{"formula": "Nb₂FePdSn₂", "sg": "I4̄2d, #122", "xc": "DFT (r2SCAN)", "remark": "signs depend on the cell's orientation", "Pockels coefficient r63 [pm/V]": 2.99, "Pockels coefficient r41 [pm/V]": 2.47}
{"formula": "GeSbF₅", "sg": "P1, #1", "xc": "r2SCAN and r2SCAN+rVV10", "remark": "signs depend on the cell's orientation", "Pockels coefficient r42 [pm/V]": -6.36, "Pockels coefficient r51 [pm/V]": -5.96, "Pockels coefficient r33 [pm/V]": -5.38, "Pockels coefficient r12 [pm/V]": -3.80, "Pockels coefficient r31 [pm/V]": -2.86, "Pockels coefficient r62 [pm/V]": 2.53}
{"formula": "LaNb₃O₉", "sg": "C2, #5", "xc": "DFT (r2SCAN)", "remark": "signs depend on the cell's orientation", "Pockels coefficient r61 [pm/V]": 57.0, "Pockels coefficient r22 [pm/V]": 41.9, "Pockels coefficient r43 [pm/V]": 26.1, "Pockels coefficient r32 [pm/V]": 19.2, "Pockels coefficient r12 [pm/V]": 11.3, "Pockels coefficient r63 [pm/V]": -10.8}
{"formula": "rhombohedral Ca₃SiO₅", "xc": "DFT (r2SCAN)", "remark": "signs depend on the cell's orientation", "Pockels coefficient r13 [pm/V]": 0.61, "Pockels coefficient r51 [pm/V]": -0.53, "Pockels coefficient r33 [pm/V]": 0.47, "Pockels coefficient r22 [pm/V]": 0.27}
{"formula": "Pb4Zr3TiO12", "sg": "Cm", "xc": "DFT (r2SCAN)", "remark": "signs depend on the cell's orientation", "Pockels coefficient r31 [pm/V]": 2.52, "Pockels coefficient r51 [pm/V]": -1.98, "Pockels coefficient r13 [pm/V]": 1.23, "Pockels coefficient r21 [pm/V]": 0.93}
{"formula": "Ca₂YSbO₆", "sg": "Pc, #7", "xc": "DFT (r2SCAN)", "remark": "signs depend on the cell's orientation", "Pockels coefficient r51 [pm/V]": 0.80, "Pockels coefficient r62 [pm/V]": 0.56, "Pockels coefficient r53 [pm/V]": 0.39, "Pockels coefficient r33 [pm/V]": -0.12}
{"formula": "Mg₄CdS₅", "sg": "I4̄m2, #119", "xc": "DFT (r2SCAN)", "remark": "signs depend on the cell's orientation", "Pockels coefficient r51 [pm/V]": 0.67, "Pockels coefficient r13 [pm/V]": 0.58}
{"formula": "Pb2ZrTiO6", "sg": "P4mm", "xc": "DFT (r2SCAN)", "remark": "signs depend on the cell's orientation", "Pockels coefficient r51 [pm/V]": 27.9, "Pockels coefficient r13 [pm/V]": 7.06, "Pockels coefficient r33 [pm/V]": 3.92}